DFT results

formula  symmetry  system  method  remark  surface energy per unit area [J m⁻²]
CoPt3Ni3  Imm2  (010) surface, 9.0 Å film  EAM (force field)  -  2.34
C14H9CuNO5(100)  P21  terminated by H (out of C3H3), with H (out of CH), 2 C (out of C3H2), H, CH2 (out of C3H2), N, C, C (out of CH), C3H2 (out of C3H3) and C beneath  r2SCAN+rVV10  -  0.23
PrAsTe(102)  Pnma  -  DFT-r2SCAN  may be polar  0.71
WMoTc2(221)  Fm-3m  -  DFT-r2SCAN  -  3.00
K6Ta3Nb3O12(BO3)4(10-10)  P-62m  -  DFT-r2SCAN  -  1.06
CuBe2GaTe4(100)  I-4  -  r2SCAN+rVV10  -  0.86
SrMg2O3(001)  Immm  -  DFT-r2SCAN  -  1.17
CaAl2Te4(100)  P4/nbm  t_film = 8.0 Å  DFT-PBEsol  -  0.20
SrRhGe3(101)  I4mm  -  DFT-r2SCAN  -  1.01
MgCdSe2(112)  P-4m2  -  DFT-r2SCAN  -  0.45
C14H16CdN2O6S  C2/c  (100) surface, ending in 2 H over C2H, H and H  r2SCAN+rVV10  -  0.18
ethenetetracarbonitrile(011)  P21/c  -  r2SCAN+rVV10  -  0.15
Gd2AgZn(110)  P4/mmm  t_film = 5.1 Å  r2SCAN+SOC  doubtful: it includes the strain energy of another functional's geometry  1.01
Sc4AsS2(001)  Cmcm  terminated by a half-occupied layer of ScAs, with Sc beneath  DFT-r2SCAN  -  1.11
GdSnO(100)  P4/nmm  GdSnO-terminated, with GdSnO beneath  DFT-r2SCAN  -  0.87
zirconium tungstate(001)  C2/m  -  DFT-r2SCAN  -  0.23
Sr2SnS4(100)  Ama2  terminated by a half-occupied layer of Sr, with S beneath  r2SCAN+rVV10  -  0.59
Ba4Zr3O10  I4/mmm  (102) surface, ending in ZrO2 over BaO, BaO, ZrO2 and BaO  DFT-r2SCAN  -  1.39
BaZnGe(10-11)  P63/mmc  terminated by a half-occupied layer of Ba, with Zn beneath  DFT-r2SCAN  -  0.74
betaII-trilithium vanadate(110)  -  -  DFT-r2SCAN  -  0.54
Hg2SeTe(100)  Pmn21  t_film = 9.0 Å  DFT (LDA)  doubtful: it includes the strain energy of another functional's geometry  0.28
Pt5In(010)  Cmmm  t_film = 6.0 Å  DFT-r2SCAN  -  1.94
trigonal trimagnesium dibismuthide(0001)  -  terminated by a half-occupied layer of Mg, with Bi beneath  r2SCAN+rVV10  -  0.45
K2Na7Sb3(10-12)  P-3m1  -  DFT-r2SCAN  may be polar  0.39